Computed values

r2SCAN+U predicts that TiSnO4 (P-42_1m, #113) has a magnetic moment per atom of 0.00 Bohr magnetons per atom. DFT (LDA) gives MnPtPdZn (F-43m) (at 4 GPa) a magnetic moment per atom of 1.01 Bohr magnetons per atom. DFT (r2SCAN) predicts that Ti2Zn2In (Cmmm, #65) has a magnetic moment per atom of 0.00 Bohr magnetons per atom. DFT (r2SCAN) predicts that Sc2ZrCo (Pnma, #62) has a magnetic moment per atom of 0.00 Bohr magnetons per atom. hybrid DFT (HSE06) gives the (11-20) Co2Ag3Cu surface (P3m1, #156) (slab thickness = 6.7 Å) a magnetic moment per atom of 0.68 Bohr magnetons per atom. r2SCAN+rVV10 gives CaCdSe2 (P3m1, #156) a magnetic moment per atom of 0.00 Bohr magnetons per atom. DFT (r2SCAN) gives PbPa2F11 (Ibam, #72) a magnetic moment per atom of 0.07 Bohr magnetons per atom. DFT (r2SCAN) predicts that FePd5 (Cmmm, #65) has a magnetic moment per atom of 0.88 Bohr magnetons per atom.